When Ga3Al3SbP2As3 in Cm is calculated with LDA, the unit cell volume (24 atoms) is 541.4 Å³.

We ran r²SCAN on GaMnS2I in P2/m and found that its unit cell volume (5 atoms) is 124.6 Å³ and its volume per atom is 24.91 Å³.

When C10H6Ga2F4N4 in C2/m is calculated with HSE06+D3, the unit cell volume is 636.8 Å³ and the number of atoms in the cell is 52.

We ran GGA-PBEsol on SnSc2PdO6 in P-6m2 and found that its unit cell volume is 123.6 Å³ and its number of atoms in the cell is 10.

When InF3 in Pm-3m is calculated with r²SCAN, the unit cell volume is 70.87 Å³, the number of atoms in the cell is 4 and the volume per atom is 17.72 Å³.

We ran N12 on MoTa2 in P4/mmm and found that its unit cell volume (6 atoms) is 100.9 Å³.

We ran r²SCAN on WTaO5I in Cm and found that its unit cell volume (Z = 2) is 269.4 Å³.

We ran r²SCAN on SnHgCo4Ti2 in R-3m and found that its unit cell volume (hexagonal axes, Z = 3) is 336.0 Å³.

When Pb2KCl5 in P2_1/c is calculated with optB88-vdW (remark: it relaxed far from the starting structure), the unit cell volume (Z = 4) is 878.7 Å³.

When SnPbIn2Rb2 in P4mm is calculated with HSE, the unit cell volume is 221.4 Å³ and the number of atoms in the cell is 6.

We ran GGA-PBEsol on zinc-blende BeS and found that its unit cell volume (Z = 4) is 114.1 Å³.

When SnGe2O3 in I4/mmm is calculated with GGA-PBEsol, the unit cell volume is 204.0 Å³, the number of formula units Z is 2 and the volume per atom is 17.00 Å³.